First-principles data

At the r²SCAN level, Cu₅MnGe₂ in P4/mmm shows a volume of 13 Å³ per atom.

At the PET-MAD-S 1.6 (machine-learned potential) level, CaKAs in P4/nmm shows a volume of 33 Å³ per atom.

According to r²SCAN, WSrBa₂O₆ in C2/m has a volume of 16 Å³ per atom.

According to r²SCAN, Am5As2O10Cl in C2/m has a volume of 16 Å³ per atom.